DFT results

r2SCAN predicts that SrRh<sub>2</sub>B<sub>2</sub> (Fddd) has a L* of 75, a colour parameter a* of -2, a CIE 1976 b* coordinate of 2 and a chroma (C*<sub>ab</sub>) of 3.
r2SCAN gives Co3InN (Pm-3m) a L* of 74, a colour parameter a* of 3, a CIE 1976 b* coordinate of 8 and a chroma (C*<sub>ab</sub>) of 8.